trigonal Cs$_3$Ag$_2$CdCl$_9$ (P$\bar{3}$m1, no. 164) by r²SCAN+rVV10 -> N(E$_F$) 0.23 per eV per atom
ZrRh2Pt (P4/mmm) by r²SCAN -> N(E$_F$) 0.62 per eV per atom
tetragonal Mg$_2$PdIn (P4/mmm, no. 123) by r²SCAN -> N(E$_F$) 0.25 per eV per atom
orthorhombic YbPd$_2$Si (Pnma, no. 62) by r²SCAN -> N(E$_F$) 1.39 per eV per atom
tetragonal SrLa$_{14}$Mg (P4/mmm, no. 123) by r²SCAN -> N(E$_F$) 1.34 per eV per atom
tetragonal Pt$_5$Cu$_4$Ga (P4/mmm, no. 123) by r²SCAN -> N(E$_F$) 0.47 per eV per atom
hexagonal Sr$_2$Pt (P$\bar{6}$2m, no. 189) by r²SCAN -> N(E$_F$) 0.19 per eV per atom
tetragonal Ti$_2$CuSn (P4/mmm, no. 123) by r²SCAN -> N(E$_F$) 0.28 per eV per atom
orthorhombic Ca$_2$Cu$_3$Al$_5$ (Ibam, no. 72) by r²SCAN -> N(E$_F$) 0.37 per eV per atom
cubic SrPd$_3$S$_4$ (Pm$\bar{3}$n, no. 223) by r²SCAN -> N(E$_F$) 0.056 per eV per atom
monoclinic Au$_7$Sb (C2/m, no. 12) by r²SCAN -> N(E$_F$) 0.28 per eV per atom
Mg2Ga4Sn (P-1) by r²SCAN -> N(E$_F$) 0.28 per eV per atom
trigonal AgGa$_4$Al$_7$ (P$\bar{3}$m1, no. 164) by r²SCAN -> N(E$_F$) 0.37 per eV per atom
monoclinic Tl$_3$Cr$_2$ZrSe$_6$ (C2/m, no. 12) by r²SCAN+rVV10 -> N(E$_F$) 0.20 per eV per atom
monoclinic Cr$_2$Ni$_6$Ru (C2/m, no. 12) by r²SCAN -> N(E$_F$) 1.06 per eV per atom
tetragonal Pd$_8$As (I4/mmm, no. 139) by r²SCAN -> N(E$_F$) 1.16 per eV per atom